Calculated properties

MnCO3·H2O in P21/c / r2SCAN+U+rVV10 / unit cell volume (32 atoms): 286.4 Å³
GePS in P2221 / r2SCAN / cell volume: 290.9 Å³ / number of atoms in the cell: 12 / volume per atom: 24.24 Å³
ordered In0.5Ga0.5As in Pmn21 / r2SCAN / cell volume V (8 atoms): 204.1 Å³
SbB3O6 in C2 / SevenNet-l3i5 (machine-learned potential) / conventional cell volume (Z = 2): 235.4 Å³